{"compound": "Rb2CaSi4O10", "space_group": "P-1", "method": "DFT-HSE06", "calculated direct band gap [eV]": 6.10, "calculated band gap with SOC [eV]": 6.04}
{"compound": "KPuH2Br8", "space_group": "P-1", "method": "r2SCAN+rVV10", "calculated direct band gap [eV]": 0.86, "calculated band gap with SOC [eV]": 0.95}